Within PET-OMat-S (machine-learned potential), Zn2Ta3Zr (space group #42) is found to have a lowest optical phonon at the zone centre (negative if imaginary) of 59.21 cm⁻¹.
Within PET-OMat-S (machine-learned potential), T′-PdLa2O4 is found to have a lowest optical phonon at the zone centre (negative if imaginary) of -92.43 cm⁻¹.
Pd3Co (space group #123) ((001) in-plane biaxial strain of -2%) was studied in MEAM (force field), where its lowest optical phonon at the zone centre (negative if imaginary) equals 98.47 cm⁻¹.
Within PET-OMAD-S (machine-learned potential), PdTe5 (space group #10) (shear strain of +3.6% between the [100] and [010] directions) is found to have a lowest optical phonon at the zone centre (negative if imaginary) of 62.96 cm⁻¹.
In2Rh (space group #36) was studied in DFT-PBEsol, where its lowest optical phonon at the zone centre (negative if imaginary) equals 27.32 cm⁻¹.
chalcopyrite ZnSiN2 was studied in PET-OMat-S (machine-learned potential), where its lowest optical phonon at the zone centre (negative if imaginary) equals 169.1 cm⁻¹.
ordered LiAl0.5Ga0.5Te2 (space group #7) was studied in PET-OMat-S (machine-learned potential), where its lowest optical phonon at the zone centre (negative if imaginary) equals 38.55 cm⁻¹.
hcp Fe (space group P63/mmc) (-1.5% biaxial strain in the (11-20) plane) was studied in DFT-PBEsol, where its lowest optical phonon at the zone centre (negative if imaginary) equals 252.5 cm⁻¹.
Within optB88-vdW, CrB-type YGe (space group Cmcm) (-2.4% uniaxial strain along [100]) is found to have a lowest optical phonon at the zone centre (negative if imaginary) of 91.33 cm⁻¹.
SnZrBa2O6 (space group #225) was studied in DFT-r2SCAN, where its lowest optical phonon at the zone centre (negative if imaginary) equals 78.82 cm⁻¹.
Ga2CuAgTi2 (space group #187) (at p = 12 GPa) was studied in DFT-r2SCAN, where its lowest optical phonon at the zone centre (negative if imaginary) equals 79.39 cm⁻¹.
ZnFe3 (space group #187) was studied in MACE-MPA-0 (machine-learned potential), where its lowest optical phonon at the zone centre (negative if imaginary) equals 38.04 cm⁻¹.
SnTi2ZrS8 (space group #10) ((001) in-plane biaxial strain of +0.75%) was studied in rVV10, where its lowest optical phonon at the zone centre (negative if imaginary) equals -108.1 cm⁻¹.
Cs2TeO4 (space group #139) (keeping the Rb2TeO4 lattice) was studied in DFT-r2SCAN, where its lowest optical phonon at the zone centre (negative if imaginary) equals 98.93 cm⁻¹, its mean electronic relative permittivity equals 3.946, its long-wavelength refractive index (mean over directions) equals 1.986 and its birefringence (extraordinary less ordinary index) equals -0.076.
AsInO3 (space group #33) was studied in DFT-PBEsol, where its lowest optical phonon at the zone centre (negative if imaginary) equals 66.11 cm⁻¹, its mean electronic relative permittivity equals 5.159 and its long-wavelength refractive index (mean over directions) equals 2.271.
ordered In0.75Ga0.25Se0.5S0.5 (space group #160) (at p = 4.5 GPa) was studied in HSE06+D3(BJ), where its lowest optical phonon at the zone centre (negative if imaginary) equals 37.11 cm⁻¹.